Ag1 Al1 (P-3m1), SL with (m, n) = (2, 2) by DFT-PBEsol → bulk modulus K 101 GPa
Al1 O3 V1 (R3c) by r²SCAN+U → ΔHf -2.92 eV atom⁻¹
monoclinic ZrO2 (P21/c), Cl on O's site next to Ta on Zr's site by PBE0 → transition level ε(4+/2+) measured from the VBM 0.78 eV, transition level ε(2+/+) measured from the VBM 4.49 eV, transition level ε(+/0) measured from the VBM 4.94 eV, transition level ε(0/2-) measured from the VBM 5.42 eV
C2 Na2 Pt1 (P-3m1) by r²SCAN+SOC (remark: The undoped crystal's own electrons and holes change the coefficient by 10 μV/K or more up to 10¹⁹ per cm³ at 300 K, up to 10²⁰ at 600 K and up to 10²⁰ at 900 K, and the second set's often at heavier doping and lower temperature too. Those values, of which some even have their sign reversed, hang on the gap, and on giving electrons and holes the same relaxation time. r2SCAN usually makes a gap too narrow. HSE06 gives these bands a gap of 0.62 eV) → intrinsic a-axis thermopower at 300 K -344 uV/K, intrinsic a-axis thermopower at 600 K -241 uV/K, intrinsic a-axis thermopower at 900 K -212 uV/K, c-axis Seebeck coefficient αc (undoped, T = 300 K) -98 uV/K, c-axis Seebeck coefficient αc (undoped, T = 600 K) -13 uV/K, c-axis Seebeck coefficient αc (undoped, T = 900 K) 12 uV/K